Simulation summary

Task: estimate the PET-OMat-S (machine-learned potential) result for a (001)-oriented Ag1 Pd8 Zn2 surface (Immm, #71) (film 11.9 angstroms in thickness).
Answer: surface energy γ 1.41 J/m^2

Q: What does r²SCAN give for a (111)-oriented La2 Mg1 O6 Pt1 surface (P2$_1$/c, #14) (terminated by O over 3 O)?
A: The surface energy γ is 1.52 J/m^2.

Task: estimate the r²SCAN+rVV10 result for a (111)-oriented In1 O1 Sr3 surface (Pm-3m, #221) (terminated by half a layer of O over Sr$_3$In).
Answer: surface energy γ 0.96 J/m^2

Q: What does r²SCAN give for a (11-1)-oriented As1 Bi1 O5 Pb1 surface (C2/m, #12) (terminated by Pb over O)?
A: The surface energy γ is 0.39 J/m^2.

Q: What does r²SCAN+U give for a (211)-oriented Cr1 Fe1 Mg1 O4 surface (Imma, #74) (remark: may be polar)?
A: The surface energy γ is 1.70 J/m^2.

Task: estimate the r²SCAN result for a (0001)-oriented Co2 Cu1 Ge1 Hf1 In1 Sn1 Ta2 surface (P3m1, #156) (spin polarization neglected) (remark: may be polar).
Answer: surface energy γ 1.97 J/m^2

Task: estimate the GGA-PBEsol result for a (010)-oriented yttrium sesquisulfide surface (Pnma, #62) (film 3.8 angstroms in thickness).
Answer: surface energy γ 0.56 J/m^2

Q: What does SevenNet-l3i5 (machine-learned potential) give for a (110)-oriented Cr3 Ru1 surface (P4/mmm, #123) (film 8.0 angstroms in thickness)?
A: The surface energy γ is 2.76 J/m^2.

Task: estimate the r²SCAN+rVV10 result for the (11-2) surface of HfTeO5 (C2/c).
Answer: surface energy γ 1.14 J/m^2

Task: estimate the PET-OMat-S (machine-learned potential) result for a (100)-oriented Cu1 Hf2 In1 surface (I4/mmm, #139) (film 4.4 angstroms in thickness).
Answer: surface energy γ 1.39 J/m^2

Q: What does r²SCAN+rVV10 give for a (001)-oriented Cd1 Na4 O3 surface (P2$_1$/c, #14)?
A: The surface energy γ is 0.68 J/m^2.

Task: estimate the r²SCAN result for a (100)-oriented As2 Cd5 Ge1 S4 surface (P-4m2, #115).
Answer: surface energy γ 0.48 J/m^2

Q: What does r²SCAN+rVV10 give for a (11-26)-oriented ordered CdTe$_{0.8}$S$_{0.2}$ surface (R3m, #160)?
A: The surface energy γ is 0.50 J/m^2.

Task: estimate the r²SCAN result for a (10-14)-oriented C1 N1 Sc1 W1 surface (P6$_3$mc, #186).
Answer: surface energy γ 2.95 J/m^2

Q: What does r²SCAN give for a (310)-oriented Cd1 Mg2 S3 surface (Cmc2$_1$, #36)?
A: The surface energy γ is 0.56 J/m^2.

Q: What does r²SCAN give for a (102)-oriented Al15 O48 Si1 Y16 surface (P-1, #2)?
A: The surface energy γ is 1.50 J/m^2.

Q: What does r²SCAN+rVV10 give for a (110)-oriented antiperovskite Sc$_3$PbB surface?
A: The surface energy γ is 1.79 J/m^2.

Task: estimate the r²SCAN result for a (0001)-oriented Ca3 In3 S16 Sc8 surface (R-3m, #166).
Answer: surface energy γ 0.07 J/m^2

Task: estimate the Stillinger-Weber (force field) result for a (100)-oriented cadmium(II) telluride surface (Pmmn, #59) (film 11.5 angstroms in thickness).
Answer: surface energy γ 0.44 J/m^2

Task: estimate the HSE06 result for the (110) surface of beta-PtO2 (Pnnm) (6.4 Å film) (remark: doubtful: it includes the strain energy of another functional's geometry).
Answer: surface energy γ 1.56 J/m^2

Task: estimate the r²SCAN result for a (001)-oriented dibarium germanate surface (P2$_1$/c, #14) (terminated by Ba over O).
Answer: surface energy γ 0.65 J/m^2

Task: estimate the r²SCAN result for a (201)-oriented Sc3 Se4 surface (Cmmm, #65) (terminated by Sc3 Se4 over Sc3 Se4).
Answer: surface energy γ 0.46 J/m^2

Task: estimate the LDA result for a (001)-oriented Hf2 Ni2 Ti1 surface (Immm, #71) (film 8.4 angstroms in thickness) (remark: doubtful: it includes the strain energy of another functional's geometry).
Answer: surface energy γ 2.31 J/m^2

Q: What does r²SCAN give for a (01-12)-oriented Al1 O12 P3 W1 surface (R-3, #148)?
A: The surface energy γ is 0.83 J/m^2.

Q: What does GGA-PBEsol give for a (11-20)-oriented Al2 Ga2 La1 Y1 surface (P-3m1, #164) (film 8.6 angstroms in thickness)?
A: The surface energy γ is 1.30 J/m^2.

Task: estimate the r²SCAN result for a (10-10)-oriented Er1 Ga1 Pt2 surface (P6$_3$/mmc, #194).
Answer: surface energy γ 1.51 J/m^2

Task: estimate the r²SCAN result for a (0001)-oriented Mg2 P2 Zn1 surface (P3m1, #156).
Answer: surface energy γ 0.71 J/m^2

Task: estimate the HISS result for a (101)-oriented Au1 In4 Pd1 surface (P4/mmm, #123) (film 7.4 angstroms in thickness) (remark: doubtful: it includes the strain energy of another functional's geometry).
Answer: surface energy γ 0.78 J/m^2

Q: What does r²SCAN give for a (211)-oriented vanadium antimonate surface (I4$_1$md, #109)?
A: The surface energy γ is 0.98 J/m^2.

Q: What does r²SCAN give for a (0001)-oriented C4 O1 Zr5 surface (R-3m, #166) (terminated by half a layer of O over Zr)?
A: The surface energy γ is 1.27 J/m^2.

Q: What does GGA-PBEsol give for a (101)-oriented Ga4 Sc1 Ti2 surface (I4/mmm, #139) (film 8.3 angstroms in thickness)?
A: The surface energy γ is 1.61 J/m^2.

Q: What does GGA-PBEsol give for a (100)-oriented Ag4 Ba1 Sb2 surface (P4$_2$/mnm, #136) (film 4.2 angstroms in thickness)?
A: The surface energy γ is 0.75 J/m^2.